Calculated properties

We ran DFT (r2SCAN) on cubic ScZrRuZn [F-43m, no. 216] and found that its energy above the ground-state hull is 84 meV per atom, its E_coh per atom is 4.85 eV per atom, its electronic DOS g(E_F) is 0.69 per eV per atom, its γ_bare is 6.52 mJ/(mol K²) and its density is 7.14 g cm⁻³.

We ran DFT (r2SCAN) on Y3Ni6Al2 [Im-3m] and found that its energy above the ground-state hull is 0.0 meV per atom, its E_coh per atom is 4.84 eV per atom, its electronic DOS g(E_F) is 0.55 per eV per atom, its γ_bare is 14.2 mJ/(mol K²) and its density is 6.38 g cm⁻³.

When tetragonal Mo2WAl [P4/mmm, no. 123] is calculated with PBEsol+DMFT, the electronic heat capacity coefficient is 10.196 mJ/(mol K²).

We ran DFT (r2SCAN) on triclinic Sr4Ru4O11 [P1, no. 1] and found that its heat capacity C_v at 50 K is 74 J/(mol K), its heat capacity C_v at 100 K is 190 J/(mol K), its heat capacity C_v at 200 K is 331 J/(mol K), its heat capacity C_v at 298 K is 391 J/(mol K), its heat capacity C_v at 600 K is 450 J/(mol K) and its heat capacity C_v at 1000 K is 466 J/(mol K).

When orthorhombic HfTi2N2 [Immm, no. 71] (at 5 GPa) is calculated with PBEsol+DMFT, the electronic heat capacity coefficient is 5.765 mJ/(mol K²).

When hexagonal Ni2Sn [P63/mmc, no. 194] is calculated with DFT (r2SCAN), the energy above the ground-state hull is 84 meV per atom, the E_coh per atom is 4.28 eV per atom, the electronic DOS g(E_F) is 0.60 per eV per atom, the γ_bare is 4.26 mJ/(mol K²), the density is 9.61 g cm⁻³ and the SOC-corrected formation energy is -0.093 eV per atom.

When tetragonal ZnMnSnO4 [P4122, no. 91] is calculated with r2SCAN, quasi-harmonic to first order, at constant pressure, with the electrons' part, if any, the constant-pressure heat capacity C_p at 300 K computed with the r2SCAN functional is 140.0 J/(mol K).

When monoclinic YMg11Rh [C2/m, no. 12] is calculated with DFT (r2SCAN), the energy above the ground-state hull is 36 meV per atom, the E_coh per atom is 2.31 eV per atom, the electronic DOS g(E_F) is 0.56 per eV per atom, the γ_bare is 17.3 mJ/(mol K²) and the density is 2.67 g cm⁻³.

We ran DFT (r2SCAN) on trigonal Li2Pd3Ge [P-3m1, no. 164] and found that its energy above the ground-state hull is 0.0 meV per atom, its E_coh per atom is 3.79 eV per atom, its electronic DOS g(E_F) is 0.54 per eV per atom, its γ_bare is 7.56 mJ/(mol K²) and its density is 8.39 g cm⁻³.

When tetragonal Ta2Te [P4/nmm, no. 129] is calculated with r2SCAN+rVV10, the vibrational entropy at 50 K is 15.0 J/(mol K), the vibrational entropy at 100 K is 45.9 J/(mol K), the vibrational entropy at 200 K is 90.3 J/(mol K), the vibrational entropy at 298 K is 118.8 J/(mol K), the vibrational entropy at 600 K is 170.1 J/(mol K) and the vibrational entropy at 1000 K is 208.2 J/(mol K).

When TiAuB [P-3m1] is calculated with PBEsol+DMFT, the electronic heat capacity coefficient is 2.913 mJ/(mol K²).

We ran DFT (r2SCAN) on monoclinic La8AuZn2 [C2/m, no. 12] and found that its energy above the ground-state hull is 29 meV per atom, its E_coh per atom is 3.71 eV per atom, its electronic DOS g(E_F) is 0.85 per eV per atom, its γ_bare is 22.1 mJ/(mol K²), its density is 6.94 g cm⁻³ and its SOC-corrected formation energy is -0.279 eV per atom.

When tetragonal Fe4CoMn3 [P4/mmm, no. 123] is calculated with PBEsol+DMFT, the electronic heat capacity coefficient is 57.880 mJ/(mol K²).

When tetragonal Y2Ni4GaSi3 [P-4m2, no. 115] is calculated with DFT (r2SCAN), the energy above the ground-state hull is 5 meV per atom, the E_coh per atom is 5.19 eV per atom, the electronic DOS g(E_F) is 0.54 per eV per atom, the γ_bare is 12.8 mJ/(mol K²) and the density is 6.29 g cm⁻³.

When orthorhombic ZrNb2Sb [Cmcm, no. 63] is calculated with DFT (r2SCAN), the energy above the ground-state hull is 24 meV per atom, the E_coh per atom is 5.72 eV per atom, the electronic DOS g(E_F) is 0.55 per eV per atom, the γ_bare is 5.20 mJ/(mol K²), the density is 8.13 g cm⁻³ and the SOC-corrected formation energy is -0.447 eV per atom.

When orthorhombic ZnVO3 [Cmcm, no. 63] is calculated with r2SCAN+U, the heat capacity C_v at 50 K is 15.0 J/(mol K), the heat capacity C_v at 100 K is 40.5 J/(mol K), the heat capacity C_v at 200 K is 75.0 J/(mol K), the heat capacity C_v at 298 K is 93.5 J/(mol K), the heat capacity C_v at 600 K is 114.5 J/(mol K) and the heat capacity C_v at 1000 K is 120.5 J/(mol K).

When monoclinic ScHf4Ti [C2, no. 5] is calculated with DFT (r2SCAN), the energy above the ground-state hull is 33 meV per atom, the E_coh per atom is 5.67 eV per atom, the electronic DOS g(E_F) is 0.64 per eV per atom, the γ_bare is 9.12 mJ/(mol K²), the density is 10.28 g cm⁻³ and the SOC-corrected formation energy is 0.022 eV per atom.

When tetragonal Ir2GaAl [P4/mmm, no. 123] is calculated with r2SCAN, harmonic, the high-to-low edge ratio of the lowest-lying vibrational band gap at the r2SCAN level (1 if no gap opens) is 1.13, the r2SCAN zero-point vibrational energy is 34.5 meV per atom and the harmonic vibrational entropy at 298 K from r2SCAN is 126.8 J/(mol K).

We ran DFT (r2SCAN) on hexagonal ScZrSnC [P63mc, no. 186] and found that its energy above the ground-state hull is 7 meV per atom, its E_coh per atom is 6.00 eV per atom, its electronic DOS g(E_F) is 0.25 per eV per atom, its γ_bare is 2.32 mJ/(mol K²), its density is 6.11 g cm⁻³ and its SOC-corrected formation energy is -0.850 eV per atom.

We ran r2SCAN+rVV10 on monoclinic Tl3Pu2Br8 [C2/m, no. 12] and found that its energy above the ground-state hull is 100 meV per atom, its E_coh per atom is 3.44 eV per atom, its electronic DOS g(E_F) is 0.39 per eV per atom, its γ_bare is 12.0 mJ/(mol K²), its density is 6.16 g cm⁻³ and its SOC-corrected formation energy is -1.343 eV per atom.

We ran PBEsol+DMFT on Ni3FeS4 [I-42m] and found that its electronic heat capacity coefficient is 22.936 mJ/(mol K²).

We ran DFT (r2SCAN) on orthorhombic ThCr2B6 [Immm, no. 71] and found that its energy above the ground-state hull is 0.0 meV per atom, its E_coh per atom is 6.12 eV per atom, its electronic DOS g(E_F) is 0.29 per eV per atom, its γ_bare is 6.12 mJ/(mol K²), its density is 7.84 g cm⁻³ and its SOC-corrected formation energy is -0.551 eV per atom.

We ran DFT (r2SCAN) on BaCuGa6 [P4/mmm] and found that its energy above the ground-state hull is 2 meV per atom, its E_coh per atom is 3.22 eV per atom, its electronic DOS g(E_F) is 0.24 per eV per atom, its γ_bare is 4.56 mJ/(mol K²) and its density is 6.52 g cm⁻³.

We ran DFT (r2SCAN) on monoclinic BaBi(CO3)2 [C2/c, no. 15] and found that its energy above the ground-state hull is 91 meV per atom, its E_coh per atom is 5.48 eV per atom, its electronic DOS g(E_F) is 0.019 per eV per atom, its γ_bare is 0.5 mJ/(mol K²), its density is 5.15 g cm⁻³ and its SOC-corrected formation energy is -1.790 eV per atom.